Calculated properties

Task: estimate the HSE06 result for Zr$_{5}$N$_{4}$Se$_{4}$ (#10).
Answer: calculated min. direct gap 0.94 eV

Q: What does HSE06 give for Tl$_{2}$MgSe$_{4}$ (#82)?
A: The calculated min. direct gap is 1.32 eV.

Task: estimate the HSE06 result for Ba3NbCuAs4 (P21/m).
Answer: calculated min. direct gap 1.34 eV, mass per unit volume 5.21 g/cm^3 and energy relative to competing phases 45 meV per atom

Q: What does HSE06 give for I-phase copper(I) tetrathiomolybdate?
A: The calculated min. direct gap is 2.25 eV.

Q: What does HSE06 give for SrSn2P2 (R-3m)?
A: The calculated min. direct gap is 0.24 eV.

Task: estimate the r2SCAN result for Li$_{3}$Fe$_{5}$O$_{9}$ (#4).
Answer: calculated min. direct gap 2.19 eV

Task: estimate the r2SCAN+U result for Fr2KMnO4 (P2_1/m).
Answer: calculated min. direct gap 2.40 eV

Task: estimate the r2SCAN result for Sr$_{2}$NbMoO$_{6}$ (#124).
Answer: calculated min. direct gap 0.78 eV

Task: estimate the HSE06 result for Na$_{2}$SrHgSb$_{2}$ (#31).
Answer: calculated min. direct gap 0.55 eV

Experiment gives PbF2 (cubic, Fm-3m) a band gap of 5.0 eV.
Task: estimate the HSE06 result for lead fluoride (#121).
Answer: calculated min. direct gap 5.28 eV

Q: What does HSE06 give for wolframite-type indium vanadate?
A: The calculated min. direct gap is 3.04 eV.

Q: What does HSE06 give for RaHfSeS$_{2}$ (#140)?
A: The calculated min. direct gap is 1.86 eV.

Q: What does PBE0 give for Mg5B6O14 (C2/c)?
A: The calculated min. direct gap is 7.97 eV, the mass per unit volume is 2.82 g/cm^3 and the energy relative to competing phases is 26 meV per atom.

Q: What does HSE06 give for SrSc$_{2}$S$_{4}$ (#63)?
A: The calculated min. direct gap is 2.26 eV, the mass per unit volume is 3.35 g/cm^3 and the energy relative to competing phases is 31 meV per atom.

Q: What does r2SCAN+U give for LiCo$_{2}$O$_{3}$ (#12)?
A: The calculated min. direct gap is 2.23 eV.

Q: What does r2SCAN give for CuFeO(AsO$_{4}$) (#15)?
A: The calculated min. direct gap is 1.27 eV.